Simulation summary

r²SCAN predicts that BaMg2GeSi in I4mm has a unit cell volume (10 atoms) of 242.6 Å³.